{"compound": "half-Heusler NiTmSb", "method": "r2SCAN + spin-orbit coupling", "remark": "The undoped crystal's own electrons and holes change the coefficient by 10 μV/K or more up to 10¹⁹ per cm³ at 600 K and up to 10²⁰ at 900 K, and the second set's often at heavier doping and lower temperature too. Those values hang on the gap, and on giving electrons and holes the same relaxation time. In the DFT code and without spin-orbit coupling, HSE06 gives these bands a gap of 0.41 eV", "S (undoped, τ ∝ 1/DOS, 300 K) [μV/K]": 517, "S (undoped, τ ∝ 1/DOS, 600 K) [μV/K]": 261, "S (undoped, τ ∝ 1/DOS, 900 K) [μV/K]": 170}
{"compound": "ScAgSrSe3", "space_group": "No. 11", "method": "HSE06 + spin-orbit coupling", "S (undoped, τ ∝ 1/DOS, 900 K) [μV/K]": -364}